Simulation summary

Crystal, Symmetry, Case, Functional, Result
ordered SnAs0.8P0.2, I4/mmm, -, r2SCAN, imaginary part of the interband dielectric function at 0.5 eV 10; imaginary part of the interband dielectric function at 0.75 eV 2.8; imaginary part of the interband dielectric function at 1 eV 1.4; imaginary part of the interband dielectric function at 1.25 eV 3.7; imaginary part of the interband dielectric function at 1.5 eV 19; imaginary part of the interband dielectric function at 2 eV 53
Be4CdSSe4, Imm2, -, DD-RSH-CAM, theoretical energy band gap 4.10 eV
Ni3Ge4, C2/m, -, r2SCAN, stiffness matrix element C44 77.6 GPa; stiffness matrix element C55 49.9 GPa; stiffness matrix element C66 60.7 GPa; stiffness matrix element C15 -47.5 GPa; stiffness matrix element C25 13.5 GPa; stiffness matrix element C35 -15.2 GPa
Ti2TaMo3, Cmmm, -, r2SCAN, first-neighbor distance r(Ti–Mo) 2.71 Å; first-neighbor distance r(Ta–Mo) 2.76 Å
intermetallic Ta5Ru3, R-3m, spin-orbit: if heavy, "the bands' velocities (r²SCAN, with PBEsol's spin-orbit correction)", "r²SCAN intraband plasma frequency with spin-orbit coupling correction, if any 3.76 eV"
LuMnSn2, Pbam, "double counting: fixed, kelvin: 600", PBEsol+DMFT at 600 K with a fixed double counting, "proportion of states on the magnetic ions at the poorer edge of the DMFT band gap, defined as 0 if the gap is absent or set by a broad band 0.00 %"
zirconium gallium phosphide Zr4GaP, P4/mcc, -, r²SCAN+rVV10, mean atomic volume 19.2 Å3/atom
calcium gallium nitride Ca3GaN, Pm-3m, (100) surface, r2SCAN, surface energy γ 0.69 J m-2
Sn0.37Hf0.63Se2, P-3m1, random solid solution, r²SCAN+rVV10, mean nearest-neighbor Sn–Se bond distance 2.71 Å; mean nearest-neighbor Hf–Se bond distance 2.68 Å
Bi6TiO8(PO4)2, C2, -, r2SCAN, largest linear electro-optic coefficient 7.64 pm/V; largest EO figure of merit n³r 86.4 pm/V; largest n³r divided by the dielectric constant along the field 2.21 pm/V
magnesium tantalum sulfide MgTa2S6, Imm2, -, PBEsol, mean atomic volume 21.2 Å3/atom
intermetallic Ta4RhCo, P4/mcc, "(101) surface, t_film = 3.9 Å", PET-OMat-S (machine-learned potential), surface energy γ 2.50 J m-2